1. La1 N2 O1 V1 (Pma2, orthorhombic): r2SCAN+D4 cell volume 122.1 Å³, number of formula units Z 2, volume per atom 12.21 Å³
2. Ag1 Cd1 O2 (R-3m, rhombohedral): SevenNet-l3i5 (machine-learned potential) cell volume V (hexagonal axes) 162.5 Å³, number of atoms in the cell 12
3. zirconium tetrachloride (Imma, orthorhombic): r2SCAN+D4 cell volume 550.6 Å³, number of formula units Z 4
4. CdZn2S2Se (I-4m2): r²SCAN unit-cell volume (12 atoms) 269.7 Å³, volume per atom 22.48 Å³
5. iron trialuminide (P42/mnm, tetragonal): r²SCAN volume of the unit cell (Z = 4) 243.2 Å³
6. Cu2 Pt3 (R-3m, rhombohedral): EAM (force field) unit cell volume (hexagonal axes, Z = 3) 205.8 Å³
7. rhombohedral antimony: HSE06 unit cell volume (hexagonal axes) 185.2 Å³, number of atoms in the cell 6
8. sulfur (Cmcm, orthorhombic): LDA (remark: doubtful: it relaxed to a cell whose proportions differ from the given one's by over 8%) cell volume V 165.7 Å³, number of atoms in the cell 8
9. Zr2TiO6 (I4/mmm): SevenNet-l3i5 (machine-learned potential) volume of the unit cell 193.5 Å³, number of atoms in the cell 18
10. Al1 Mn6 Si1 (C2/m, monoclinic): r²SCAN cell volume 212.2 Å³, number of atoms in the cell 16
11. Ge3 La4 Se3 Y2 (C2/m, monoclinic): r²SCAN unit cell volume (24 atoms) 684.2 Å³, volume per atom 28.51 Å³
12. Ba1 Cs1 F3 (Pnma, orthorhombic): r2SCAN+rVV10 cell volume (20 atoms) 482.2 Å³
13. vacancy-ordered double perovskite Cs2WCl6 (Fm-3m): PET-MAD-S 1.6 (machine-learned potential) cell volume (Z = 4) 1073 Å³
14. Cd3 Pt1 Zn1 (Cmcm, orthorhombic): r²SCAN unit-cell volume (20 atoms) 454.2 Å³
15. Ca1 Mg3 Mo4 O16 (C2, monoclinic): r²SCAN volume of the conventional unit cell (48 atoms) 546.4 Å³
16. As2 Cd1 Sr2 (Cmc21, orthorhombic): HSE06 conventional cell volume (20 atoms) 581.6 Å³
17. Sc2SnO5 (P63/mmc): r2SCAN+rVV10 unit-cell volume (16 atoms) 224.6 Å³, volume per atom 14.04 Å³
18. Al1 Cd1 F7 Sr1 (P21212, orthorhombic): r²SCAN cell volume V 500.4 Å³, number of formula units Z 4
19. Co1 Ni1 Si1 Sn1 (P4mm, tetragonal): LDA unit-cell volume (4 atoms) 52.79 Å³
20. Au1 Cr1 Te2 (R-3m, rhombohedral): r2SCAN+rVV10 cell volume V (hexagonal axes) 333.1 Å³, number of atoms in the cell 12
21. Mo1 O4 W1 (R3m, rhombohedral): LDA conventional cell volume (hexagonal axes) 199.1 Å³, number of formula units Z 3
22. Al1 As1 O2 Si1 Y2 Zn1 (R3m, rhombohedral): r2SCAN+rVV10 unit-cell volume (hexagonal axes) 415.2 Å³, number of atoms in the cell 24, volume per atom 17.30 Å³
23. Li1 Po2 Y1 (R-3m, rhombohedral): PBEsol volume of the conventional unit cell (hexagonal axes, 12 atoms) 354.6 Å³
24. Hf1 O8 Ru2 Ti1 (Cmm2, orthorhombic): PET-OMAD-S (machine-learned potential) unit cell volume 260.8 Å³, number of atoms in the cell 24
25. hcp rubidium: r2SCAN+D4 volume of the unit cell (2 atoms) 188.5 Å³, volume per atom 94.27 Å³
26. FeSi-type PtAl: PBEsol volume of the unit cell (Z = 4) 115.4 Å³
27. Cu1 Ir4 (I4/m, tetragonal): PBEsol cell volume V 136.1 Å³, number of formula units Z 2
28. Nb1 Ru4 Sc1 (F-43m, cubic): PET-OMat-S (machine-learned potential) unit cell volume 384.3 Å³, number of atoms in the cell 24, volume per atom 16.01 Å³
29. ZnPtAs (F-43m): HSE03+SOC unit cell volume 211.8 Å³, number of formula units Z 4, volume per atom 17.65 Å³
30. D024 TiNi3: revPBE unit-cell volume (16 atoms) 191.8 Å³
31. Co3 Fe2 Pt1 (Cmmm, orthorhombic): EAM (force field) cell volume 137.2 Å³, number of atoms in the cell 12, volume per atom 11.43 Å³
32. Al3 B2 Ga1 Sb6 (P31m, trigonal): PBEsol unit cell volume (12 atoms) 300.3 Å³